First-principles data

r2SCAN meta-GGA gives LaAg8Al7O16 in R-3m a crystallographic density D$_x$ of 6.27 g/cm3, a ΔE vs. competing phases of 163 meV/atom and an energy of cohesion of 5.10 eV/atom. r2SCAN+U predicts that Ca6VO8 in Fm-3m has a crystallographic density D$_x$ of 3.36 g/cm3 and a ΔE vs. competing phases of 28 meV/atom.